Computed values

C₁₂H₁₂O₂S [P1] by r2SCAN+rVV10 => mean Bader atomic volume of carbon 9.7 Å³, mean Bader atomic volume of hydrogen 6.3 Å³, mean Bader atomic volume of oxygen 16.4 Å³, mean Bader atomic volume of sulfur 26.7 Å³
Zn₄CuRh [Cmcm] by DFT-r2SCAN => mean Bader atomic volume of rhodium 17.3 Å³, mean Bader atomic volume of copper 12.7 Å³, mean Bader atomic volume of zinc 12.4 Å³
MnSnGeO6 [P42nm] by r2SCAN+U => mean Bader atomic volume of manganese 6.8 Å³, mean Bader atomic volume of tin 9.5 Å³, mean Bader atomic volume of germanium 6.1 Å³, mean Bader atomic volume of oxygen 11.6 Å³
Ir₄FeLa₂P₃ [P-4m2] by DFT-r2SCAN => mean Bader atomic volume of lanthanum 18.9 Å³, mean Bader atomic volume of iron 11.0 Å³, mean Bader atomic volume of iridium 19.4 Å³, mean Bader atomic volume of phosphorus 14.7 Å³
Sn₂ScCa [Amm2] by DFT-r2SCAN => mean Bader atomic volume of calcium 14.6 Å³, mean Bader atomic volume of scandium 14.9 Å³, mean Bader atomic volume of tin 38.6 Å³
RuYGe₂ [P2₁/m] by DFT-r2SCAN => mean Bader atomic volume of yttrium 16.5 Å³, mean Bader atomic volume of ruthenium 19.9 Å³, mean Bader atomic volume of germanium 20.3 Å³
Ca2Pt2ZnIn3 [Cm] by DFT-r2SCAN => mean Bader atomic volume of calcium 14.1 Å³, mean Bader atomic volume of platinum 27.6 Å³, mean Bader atomic volume of zinc 18.2 Å³, mean Bader atomic volume of indium 24.2 Å³
TiN [P63/mmc] by DFT-r2SCAN => mean Bader atomic volume of titanium 8.6 Å³, mean Bader atomic volume of nitrogen 13.7 Å³